Simulation summary

RPA on RPBE's orbitals, for r²SCAN's lowest face gives orthorhombic BaMg2O3 (Immm) a surface formation energy calculated within the random-phase approximation (RPA) of 0.97 J m⁻².